Simulation summary

1. Ba2CuF14MgNi2 in P-1: r2SCAN+U energy above hull 37 meV/atom, states at Fermi level 0.19 per eV per atom, unenhanced Sommerfeld coefficient 9.2 mJ/(mol K²), density 4.91 g/cm³
2. non-crystalline TaCuTi (atomic ratio Ta:Cu:Ti = 79:15:6): r2SCAN (remark: a learned potential made the glass; some cells are partly ordered) vibrational entropy at 300 K 4.74 k_B per atom, zero-point energy 24.7 meV/atom